crystal & space group & case & functional & energy of substitution [eV] \\
\hline
trigonal SrMg$_{3}$Cu$_{8}$ intermetallic & P3m1 & substitutional Cd impurity at the Mg site (CdMg) (next to 12 Cu and 4 Mg), 1 out of 9 & DFT-PBEsol & 0.28 \\
chalcopyrite cadmium tin diphosphide & I-42d & substitutional Bi impurity at the P site (BiP), 1 out of 16 & DFT-r2SCAN & 0.96 \\
Y2Rh5As2 & P4/mmm & Ni substituting for Rh (14-fold site), 1 in 20 & N12 & 0.34 \\
BiO2 & P-1 & Ru substituting for Bi (6-fold site), 1 in 12 & DFT-HSE06 & -0.38 \\
hexagonal dihafnium sulfide & P6$_{3}$/mmc & substitutional Nb impurity at the Hf site (NbHf), 1 out of 16 & DFT-r2SCAN & 1.00 \\
hexagonal YAg$_{6}$Al$_{4}$ intermetallic & P-6m2 & substitutional Cd impurity at the Ag site (CdAg) (11-fold site), 1 out of 18 & DFT-PBEsol & 0.25 \\
MnAl6 & Cmcm & Ag substituting for Mn, 1 in 6 & DFT-PBEsol & 1.86 \\
TiAu4 & C2/m & Ru substituting for Ti, 1 in 6 & PET-OMat-S (machine-learned potential) & 3.02 \\